{"compound": "Ca₃Ni₃Au₂", "space_group": "R3̄m, #166", "method": "DFT (r2SCAN)", "magnetic moment [μB/atom]": 0.0}
{"compound": "YMgAu4", "space_group": "C2/m", "method": "DFT (r2SCAN)", "occupation n_4d per Y atom": 2.3, "EF-referenced center of mass of the occupied Y 4d partial DOS [eV]": -2.96, "occupation n_5d per Au atom": 9.7, "EF-referenced center of mass of the occupied Au 5d partial DOS [eV]": -4.66}
{"compound": "Cu2MnAl Heusler alloy", "space_group": "Fm-3m", "system": "(110) surface, ending in Cu2MnAl over Cu2MnAl", "method": "DFT (r2SCAN)", "magnetization integrated within the sphere around each topmost Mn atom [μB]": 4.10}
{"compound": "Na₂BeB₂O₅", "space_group": "C2/c, #15", "system": "point defect V_{B}", "method": "r²SCAN with HSE06 band edges", "(+2/+1) double donor level above the valence band [eV]": 0.30, "(+2/+1) double donor level below the conduction band [eV]": 6.46, "(+1/0) donor level above the valence band [eV]": 2.46, "donor ionization energy (+1/0) [eV]": 4.30, "acceptor ionization energy (0/−1) [eV]": 3.18, "(0/−1) acceptor level below the conduction band [eV]": 3.58}
{"compound": "Ca₅Ge₃H", "space_group": "I4/mcm, #140", "method": "DFT (r2SCAN)", "Ca root mean square displacement (1D RMSD) at 298 K [Å]": 0.113, "Ge root mean square displacement (1D RMSD) at 298 K [Å]": 0.098, "H root mean square displacement (1D RMSD) at 298 K [Å]": 0.160}
{"compound": "AgCd₂AlTe₄", "space_group": "I4̄2m, #121", "system": "point defect V_{Cd}, in the growth regime where the defect forms most readily", "method": "r²SCAN+rVV10 with HSE06 band edges", "remark": "further charges may be stable", "formation energy for EF in the middle of the band gap [eV]": 0.67}
{"compound": "RhSbP", "space_group": "P2₁/c, #14", "system": "point defect V_{Sb}, in the growth regime where the defect forms most readily", "method": "r²SCAN with HSE06 band edges", "remark": "further charges may be stable", "formation energy for EF in the middle of the band gap [eV]": 2.94}
{"compound": "MgGeS₂", "space_group": "P6₃mc, #186", "system": "in the MgSnS₂ lattice", "method": "DFT (LDA)", "computed bandgap [eV]": 1.3}